Within r²SCAN+U, Ti2VO6 (space group P42/mnm) (remark: has imaginary modes) is found to have a largest imaginary phonon frequency of -159 cm-1 and a maximum phonon frequency of 818 cm-1. AlTi3N4 (space group Pm-3m, no. 221) was studied in r²SCAN (remark: has imaginary modes), where its largest imaginary phonon frequency equals -66 cm-1 and its maximum phonon frequency equals 658 cm-1.